Compound & Symmetry & Functional & Result \\
\hline
SrCo₂O₄ & P2₁/m, #11 & r2SCAN+U & average QTAIM charge of Sr 1.59 e; average QTAIM charge of Co 1.50 e; average QTAIM charge of O -1.15 e \\
NiS₂ (nickel disulfide) & R3̄m, #166 & r2SCAN+rVV10 & average QTAIM charge of Ni 0.74 e; average QTAIM charge of S -0.37 e \\
C₄H₁₀ClNO & P1̄, #2 & r2SCAN+rVV10 & average QTAIM charge of C 0.36 e; average QTAIM charge of H 0.15 e; average QTAIM charge of O -1.13 e; average QTAIM charge of N -1.11 e; average QTAIM charge of Cl -0.76 e \\
C₁₂H₁₂O₄ & P2₁, #4 & r2SCAN+rVV10 & average QTAIM charge of C 0.20 e; average QTAIM charge of H 0.21 e; average QTAIM charge of O -1.20 e \\
Ba₃YSn₂O₉ & P3̄m1, #164 & DFT (r2SCAN) & average QTAIM charge of Ba 1.59 e; average QTAIM charge of Y 2.20 e; average QTAIM charge of Sn 2.56 e; average QTAIM charge of O -1.34 e \\
Li₂UPd₅ & I4/mmm, #139 & DFT (r2SCAN) & average QTAIM charge of Li 0.84 e; average QTAIM charge of U 1.57 e; average QTAIM charge of Pd -0.65 e \\
SrCr(PO₄)₂ & C2/m, #12 & r2SCAN+U & average QTAIM charge of Sr 1.73 e; average QTAIM charge of Cr 2.18 e; average QTAIM charge of P 3.88 e; average QTAIM charge of O -1.46 e \\
VO2F & P1 & DFT (r2SCAN) & average QTAIM charge of V 2.37 e; average QTAIM charge of O -0.84 e; average QTAIM charge of F -0.68 e \\
CsLuFeO₃ & Cmcm, #63 & r2SCAN+U & average QTAIM charge of Cs 0.84 e; average QTAIM charge of Lu 2.13 e; average QTAIM charge of Fe 1.26 e; average QTAIM charge of O -1.41 e \\
Li3ReH8 & I-42m & DFT (r2SCAN) & average QTAIM charge of Li 0.90 e; average QTAIM charge of Re 0.96 e; average QTAIM charge of H -0.46 e \\
LaAu₄Ge & Cmcm, #63 & DFT (r2SCAN) & average QTAIM charge of La 1.73 e; average QTAIM charge of Au -0.49 e; average QTAIM charge of Ge 0.22 e \\
Yb₂RhRuO₆ & C2/m, #12 & DFT (r2SCAN) & average QTAIM charge of Yb 2.00 e; average QTAIM charge of Rh 1.34 e; average QTAIM charge of Ru 1.71 e; average QTAIM charge of O -1.18 e \\
ScZr₂Zn₂ & Cmcm, #63 & DFT (r2SCAN) & average QTAIM charge of Sc 1.38 e; average QTAIM charge of Zr 0.54 e; average QTAIM charge of Zn -1.23 e \\
La₄RuIn₂ & P2₁/m, #11 & DFT (r2SCAN) & average QTAIM charge of La 1.04 e; average QTAIM charge of Ru -1.63 e; average QTAIM charge of In -1.26 e \\
Nb₂Co₃Ge & P6₃/mmc, #194 & DFT (r2SCAN) & average QTAIM charge of Nb 0.90 e; average QTAIM charge of Co -0.36 e; average QTAIM charge of Ge -0.72 e \\
GaAsO₄ (gallium orthoarsenate) & C222₁, #20 & DFT (r2SCAN) & average QTAIM charge of Ga 2.03 e; average QTAIM charge of As 2.90 e; average QTAIM charge of O -1.23 e \\